Computed values

## Pd8Zn2In intermetallic (space group Immm)
DFT (r2SCAN) results
reflectivity (450 nm): 58 %
reflectivity (550 nm): 60 %
reflectivity (633 nm): 60 %
reflectivity (650 nm): 60 %

## Ca2ZnGa3 intermetallic (space group Fmmm)
DFT (r2SCAN) results
reflectivity (450 nm): 49 %
reflectivity (550 nm): 67 %
reflectivity (633 nm): 70 %
reflectivity (650 nm): 69 %

## SrCaPdAl intermetallic (space group R3m)
r2SCAN+rVV10 results
reflectivity (450 nm): 61 %
reflectivity (550 nm): 61 %
reflectivity (633 nm): 71 %
reflectivity (650 nm): 71 %

## Sr2Pd3Ge5 (space group Ibam)
DFT (r2SCAN) results
reflectivity (450 nm): 46 %
reflectivity (550 nm): 53 %
reflectivity (633 nm): 60 %
reflectivity (650 nm): 61 %

## Ho5NiPb3 intermetallic (space group P63/mcm)
DFT (r2SCAN) results
reflectivity (450 nm): 51 %
reflectivity (550 nm): 44 %
reflectivity (633 nm): 50 %
reflectivity (650 nm): 50 %

## Mg3Pd4Ag intermetallic (space group R-3m)
DFT (r2SCAN) results
reflectivity (450 nm): 55 %
reflectivity (550 nm): 60 %
reflectivity (633 nm): 61 %
reflectivity (650 nm): 63 %

## Ba2Pd6BP (space group R-3m)
DFT (r2SCAN) results
reflectivity (450 nm): 42 %
reflectivity (550 nm): 44 %
reflectivity (633 nm): 52 %
reflectivity (650 nm): 51 %

## InSbSe4 (space group P2/m)
r2SCAN+rVV10 results
reflectivity (450 nm): 31 %
reflectivity (550 nm): 28 %
reflectivity (633 nm): 27 %
reflectivity (650 nm): 27 %

## TiNbMoGa intermetallic (space group P4mm)
DFT (r2SCAN) results
reflectivity (450 nm): 58 %
reflectivity (550 nm): 57 %
reflectivity (633 nm): 58 %
reflectivity (650 nm): 58 %

## copper germanide (space group Pm-3m)
DFT (r2SCAN) results
reflectivity (450 nm): 41 %
reflectivity (550 nm): 75 %
reflectivity (633 nm): 89 %
reflectivity (650 nm): 89 %

## Ba2Mg6Ag3 intermetallic (space group P-62m)
DFT (r2SCAN) results
reflectivity (450 nm): 75 %
reflectivity (550 nm): 72 %
reflectivity (633 nm): 75 %
reflectivity (650 nm): 77 %

## Zr3Se (zirconium selenide) (space group Pnma)
DFT (r2SCAN) results
reflectivity (450 nm): 55 %
reflectivity (550 nm): 54 %
reflectivity (633 nm): 56 %
reflectivity (650 nm): 55 %

## Ca3Pd5Ga2 (space group P4/mbm)
DFT (r2SCAN) results
reflectivity (450 nm): 50 %
reflectivity (550 nm): 68 %
reflectivity (633 nm): 68 %
reflectivity (650 nm): 68 %

## SrMg6Sn2 intermetallic (space group P4/mmm)
DFT (r2SCAN) results
reflectivity (450 nm): 67 %
reflectivity (550 nm): 70 %
reflectivity (633 nm): 69 %
reflectivity (650 nm): 70 %

## Ca5AuZn2 intermetallic (space group I4/mcm)
DFT (r2SCAN) results
reflectivity (450 nm): 71 %
reflectivity (550 nm): 69 %
reflectivity (633 nm): 69 %
reflectivity (650 nm): 70 %

## MoAuAl2 intermetallic (space group P4/mmm)
DFT (r2SCAN) results
reflectivity (450 nm): 42 %
reflectivity (550 nm): 46 %
reflectivity (633 nm): 48 %
reflectivity (650 nm): 48 %

## La4ScMg3 intermetallic (space group P4/mmm)
DFT (r2SCAN) results
reflectivity (450 nm): 56 %
reflectivity (550 nm): 59 %
reflectivity (633 nm): 60 %
reflectivity (650 nm): 59 %

## Sr2Au6Al intermetallic (space group Fm-3m)
DFT (r2SCAN) results
reflectivity (450 nm): 72 %
reflectivity (550 nm): 67 %
reflectivity (633 nm): 66 %
reflectivity (650 nm): 66 %

## CaAuCd intermetallic (space group Pnma)
DFT (r2SCAN) results
reflectivity (450 nm): 64 %
reflectivity (550 nm): 65 %
reflectivity (633 nm): 56 %
reflectivity (650 nm): 57 %

## Y6GeSb2Se3 (space group C2/m)
r2SCAN+rVV10 results
reflectivity (450 nm): 34 %
reflectivity (550 nm): 31 %
reflectivity (633 nm): 32 %
reflectivity (650 nm): 31 %

## Hf3Ni12Sn intermetallic (space group P4/mmm)
DFT (r2SCAN) results
reflectivity (450 nm): 54 %
reflectivity (550 nm): 63 %
reflectivity (633 nm): 62 %
reflectivity (650 nm): 63 %

## Mg3Pd3Sn intermetallic (space group Cmmm)
DFT (r2SCAN) results
reflectivity (450 nm): 37 %
reflectivity (550 nm): 60 %
reflectivity (633 nm): 71 %
reflectivity (650 nm): 72 %

## La3CoIn intermetallic (space group Pm-3m)
DFT (r2SCAN) results
reflectivity (450 nm): 49 %
reflectivity (550 nm): 51 %
reflectivity (633 nm): 52 %
reflectivity (650 nm): 52 %

## Mg4AlB10 (magnesium aluminum boride) (space group P6/mmm)
DFT (r2SCAN) results
reflectivity (450 nm): 35 %
reflectivity (550 nm): 40 %
reflectivity (633 nm): 49 %
reflectivity (650 nm): 51 %